Q: What does HSE06 give for a wurtzite BeTe(10-10) slab (BeTe termination above BeTe, from the bulk band edges)?
A: The surface ionization energy is 5.57 eV.

Q: What does r2SCAN give for Pd6Cu5Te in No. 71?
A: The states at the Fermi level per eV per atom of its element (Pd 4d) is 0.25, the states at the Fermi level per eV per atom of its element (Cu 3d) is 0.14, the states at the Fermi level per eV per atom of its element (Te 5s) is 0.069 and the states at the Fermi level per eV per atom of its element (Te 5p) is 0.55.

Task: estimate the derived from AMSET without the carriers' screening of phonons (r2SCAN's bands fitted to HSE06's, with spin-orbit coupling), and from the phonons' Boltzmann equation (r2SCAN+rVV10) result for RbSbBrF3 in P-1.
Answer: peak figure of merit with holes at 600 K for the lattice scaled from 300 K 0.095

Task: estimate the r2SCAN result for CuZn2 in No. 63.
Answer: field gradient Vzz (Cu) 0.46 ×10²¹ V/m², field gradient's asymmetry (Cu) 0.79, quadrupole coupling size (Cu) 2.45 MHz, highest NQR line (Cu) 1.35 MHz, field gradient Vzz (Zn) -0.49 ×10²¹ V/m² and field gradient's asymmetry (Zn) 0.70